{"compound": "Ti3As2Se", "space_group": "P63/mmc", "method": "DFT-r2SCAN", "cell volume (12 atoms) [Å³]": 212.8}